Calculated properties

Task: estimate the rev-vdW-DF2 result for B₂NP [P6̄m2].
Answer: cell volume (4 atoms) 49.07 Å³

Task: estimate the r2SCAN result for NbNi₃ [Pm3̄n].
Answer: cell volume 98.36 Å³ and number of formula units Z 2

Q: What does PBEsol+D3 give for K₃AgAu₂As₂ [C2/m]?
A: The cell volume (Z = 2) is 408.2 Å³.

Q: What does r2SCAN give for HfGeSi2O8 [P3m1]?
A: The cell volume (12 atoms) is 246.1 Å³ and the volume per atom is 20.51 Å³.

Task: estimate the PBEsol result for HfZrAlN₃ [C2].
Answer: cell volume (12 atoms) 127.9 Å³

Q: What does rev-vdW-DF2 give for Cu₂In₄SbPSe₄ [C222]?
A: The cell volume (24 atoms) is 643.3 Å³ and the volume per atom is 26.80 Å³.

Task: estimate the PBE result for LiInTa₂N₄ [F222].
Answer: cell volume (Z = 4) 346.5 Å³

Task: estimate the PBEsol result for W2VC3 [Cm].
Answer: cell volume 118.7 Å³, number of atoms in the cell 12 and volume per atom 9.889 Å³

Q: What does HSE03+SOC give for sodium bismuth titanate [R3]?
A: The cell volume (hexagonal axes, 30 atoms) is 353.0 Å³.

Q: What does PBEsol give for V₂WTi₂ [R3̄m]?
A: The cell volume (hexagonal axes, Z = 3) is 219.6 Å³ and the volume per atom is 14.64 Å³.

Task: estimate the r²SCAN+rVV10 result for Mo₂SSe₃ [P6̄m2].
Answer: cell volume 239.7 Å³ and number of atoms in the cell 12

Q: What does PBE give for Hf₄Ni₇Ge₆ [Im3̄m]?
A: The cell volume is 493.0 Å³ and the number of formula units Z is 2.

Q: What does OFR2 give for Sc4O3 [I4/mmm]?
A: The cell volume (Z = 2) is 177.1 Å³.

Task: estimate the HSE06 result for Mg₂ZnSSe₂ [Imm2].
Answer: cell volume 288.5 Å³ and number of formula units Z 2

Q: What does PBE give for CsPr₂CuTe₄ [Cmcm]?
A: The cell volume is 1158 Å³, the number of atoms in the cell is 32 and the volume per atom is 36.19 Å³.

Q: What does r2SCAN give for Sr₂Cu₂TiSe₅ [C2/m]?
A: The cell volume is 458.9 Å³ and the number of atoms in the cell is 20.